First-principles data

antiperovskite Co4N; r²SCAN; V/N 10.2 Å^3/atom
La2Br4ICl (space group Amm2), +3.6% shear strain between [010] and [100]; MS1; calculated Eg 3.05 eV
HfZrS (space group P3m1); r²SCAN; EFG Vzz (Hf) -2.63 ×10²¹ V/m²; ηQ(Hf) 0.00; Hf quadrupolar coupling constant CQ (absolute value) 214 MHz; max. NQR freq. (Hf) 46.0 MHz; EFG Vzz (Zr) -1.07 ×10²¹ V/m²; ηQ(Zr) 0.00
Ti4CrGa3 (space group I4/mmm); r²SCAN; spectral reflectance R(λ) at 450 nm 55 %; spectral reflectance R(λ) at 550 nm 56 %; spectral reflectance R(λ) at 633 nm 58 %; spectral reflectance R(λ) at 650 nm 59 %
molybdite (MoO3), chromium at the molybdenum position; r2SCAN+rVV10 with HSE06 band edges; 300 K emission peak width (FWHM) for capture of a VBM hole by the -1 charge state 0.64 eV
ZnTe; DD-RSH-CAM; calculated Eg 2.60 eV [experiment: band gap 2.26 eV (bulk)]
KNa4Cu3F12 (space group Im-3); r²SCAN; 3d-projected local density of states at the Fermi level per eV per copper atom 2.33; 2p-projected local density of states at the Fermi level per eV per fluorine atom 0.66
C4H4O4 (space group Pc); r2SCAN+rVV10 (remark: without LO-TO splitting); highest phonon wavenumber at q = 0 (without LO–TO splitting) 3171 cm-1
TiCo4Zn3 (space group I4/mmm); r²SCAN; calculated Eg 0.00 eV
Sr3Fe2O5 (space group Immm), (101)-oriented surface, half a layer of O termination above FeO, O and Sr; r2SCAN+U; filled surface-state level above Ev 0.37 eV; isotropic surface stress f (tensile positive) -0.1 N/m
MoMn5Co6 (space group Immm); r²SCAN; net magnetization 1.88 T; DOS spin polarization at EF 76 %
Si3C (space group Imm2), -3% biaxial strain in the (001) plane; WC; mean density of states in a window of roughly ±0.2 eV centred on EF 0.193 states/eV per atom